{"compound": "Fe5AlSi2", "space_group": "R-3m, no. 166", "method": "DFT-r2SCAN", "net moment per formula unit [μB]": 0.00}
{"compound": "K2NaFeH6", "space_group": "C2/c", "method": "DFT-r2SCAN", "net moment per formula unit [μB]": 0.00}
{"compound": "Bi2O2S", "space_group": "Pnnm, no. 58", "method": "DFT-r2SCAN", "net moment per formula unit [μB]": 0.00}
{"compound": "CoIr2", "space_group": "C2/c, no. 15", "method": "DFT-PBEsol", "remark": "doubtful", "net moment per formula unit [μB]": 0.27}